BaCu2SiS4 in #23, p-type carriers / HSE06+SOC / Seebeck coefficient at 300 K (doping 1e+18 per cm³): 425 μV/K / Seebeck coefficient at 300 K (doping 1e+19 per cm³): 233 μV/K / Seebeck coefficient at 300 K (doping 1e+20 per cm³): 81 μV/K / Seebeck coefficient at 300 K (doping 1e+21 per cm³): 19 μV/K
C9H5N in #2, ε_biax = -1.5% in the (010) plane / r2SCAN+D3(BJ) / lattice constant a: 3.704 Å / lattice constant b: 8.796 Å / lattice constant c: 10.02 Å / density: 1.334 g/cm³ / mean distance to the nearest neighbour: 1.148 Å / shortest distance from H to its first shell of neighbours: 1.081 Å